Zr2TiNi2Pd2As4 (Pm, No. 6) / HSE06 + SOC / undoped Seebeck coefficient (300 K) 2 μV/K / undoped Seebeck coefficient (600 K) 2 μV/K / undoped Seebeck coefficient (900 K) -2 μV/K
VN (I41md, No. 109) / HSE06 + SOC / undoped Seebeck coefficient (a, 300 K) 374 μV/K / undoped Seebeck coefficient (a, 600 K) 198 μV/K / undoped Seebeck coefficient (a, 900 K) 136 μV/K / undoped Seebeck coefficient (c, 300 K) 91 μV/K / undoped Seebeck coefficient (c, 600 K) 39 μV/K / undoped Seebeck coefficient (c, 900 K) 35 μV/K
half-Heusler HfIrBi (F-43m) / r²SCAN + SOC (remark: The undoped crystal's own electrons and holes change the coefficient by 10 μV/K or more up to 10¹⁹ per cm³ at 300 K, up to 10²⁰ at 600 K and up to 10²⁰ at 900 K, and the second set's often at heavier doping and lower temperature too. Those values, of which some even have their sign reversed, hang on the gap, and on giving electrons and holes the same relaxation time. HSE06 gives these bands no gap) / undoped Seebeck coefficient (300 K) -31 μV/K / undoped Seebeck coefficient (600 K) -25 μV/K / undoped Seebeck coefficient (900 K) -18 μV/K
BaMg4Si3 (P4/mmm, No. 123) / HSE06 + SOC / undoped Seebeck coefficient (300 K) 31 μV/K / undoped Seebeck coefficient (600 K) 43 μV/K / undoped Seebeck coefficient (900 K) 44 μV/K
Y3AgO6 (P-1, No. 2) / r²SCAN + SOC (remark: The undoped crystal's own electrons and holes change the coefficient by 10 μV/K or more up to 10¹⁸ per cm³ at 900 K, and the second set's often at heavier doping and lower temperature too. Those values hang on the gap, and on giving electrons and holes the same relaxation time. r2SCAN usually makes a gap too narrow. HSE06 gives these bands a gap of 2.47 eV) / undoped Seebeck coefficient (best conducting, 900 K) 25 μV/K / undoped Seebeck coefficient (second, 900 K) -170 μV/K / undoped Seebeck coefficient (third, 900 K) -46 μV/K
In2AsP (P-4m2, No. 115) / HSE06 + SOC / undoped Seebeck coefficient (a, 600 K) -514 μV/K / undoped Seebeck coefficient (a, 900 K) -324 μV/K / undoped Seebeck coefficient (c, 600 K) -519 μV/K / undoped Seebeck coefficient (c, 900 K) -329 μV/K
DyNiBi (F-43m, No. 216) / r²SCAN + SOC (remark: The undoped crystal's own electrons and holes change the coefficient by 10 μV/K or more up to 10¹⁸ per cm³ at 300 K, up to 10¹⁹ at 600 K and up to 10²⁰ at 900 K, and the second set's often at heavier doping and lower temperature too. Those values, of which some even have their sign reversed, hang on the gap, and on giving electrons and holes the same relaxation time. In the DFT code and without spin-orbit coupling, HSE06 gives these bands a gap of 0.31 eV) / undoped Seebeck coefficient (300 K) 63 μV/K / undoped Seebeck coefficient (600 K) 3 μV/K / undoped Seebeck coefficient (900 K) -17 μV/K
ottemannite Sn2S3 / HSE06 + SOC / undoped Seebeck coefficient (a, 600 K) 655 μV/K / undoped Seebeck coefficient (a, 900 K) 428 μV/K / undoped Seebeck coefficient (b, 600 K) -415 μV/K / undoped Seebeck coefficient (b, 900 K) -281 μV/K / undoped Seebeck coefficient (c, 600 K) -884 μV/K / undoped Seebeck coefficient (c, 900 K) -640 μV/K